DFT results

crystal & method & remark & result \\
\hline
In(101) deposited on Ta$_{3}$N$_{5}$(110) & r2SCAN+rVV10 & this method failed a lab check: work of separation & work of separation 0.88 J/m² \\
TmTl(111) deposited on MoP$_{2}$(010) & r2SCAN+rVV10 & - & work of separation 2.72 J/m²; shortest distance across 2.54 Å; contact potential -1.95 eV \\
RbCl(100) deposited on MgO(100) & r2SCAN+rVV10 & - & work of separation 0.27 J/m²; shortest distance across 3.09 Å; interface dipole -0.18 eV \\
Ca$_{4}$As$_{2}$O(001) deposited on MgV$_{2}$O$_{6}$(001) & r2SCAN+rVV10 & - & work of separation 1.15 J/m²; shortest distance across 2.18 Å; interface dipole -0.80 eV \\
RuSi(110) (caesium chloride structure)/Ru(0001) interface & r2SCAN+rVV10 & - & work of separation 4.88 J/m²; work of adhesion (at most twice the metal's surface energy) 4.88 J/m²; contact angle 60 degrees; spacing 2.04 Å \\
R3m InSe(0001) on I41/a SrWO4(112) & r2SCAN+rVV10 & - & work of separation 0.31 J/m²; shortest distance across 2.89 Å; interface dipole -0.14 eV \\
CsS(101) deposited on BaPbO$_{3}$(121) & r2SCAN+rVV10 & - & work of separation 0.463 J/m²; shortest distance across 2.79 Å \\
TlBr(110) deposited on trigonal La$_{2}$O$_{3}$(0001) & r2SCAN+rVV10 & - & work of separation 0.52 J/m²; shortest distance across 2.51 Å; interface dipole 0.28 eV \\